When interstitial He in BiVO4 (P-4) is calculated with r2SCAN, the binding energy of one added He atom is -0.51 eV, the volume that one added He atom takes up is 16.9 Å³ and the change of the cell's net moment with one He atom added is 0.00 μB.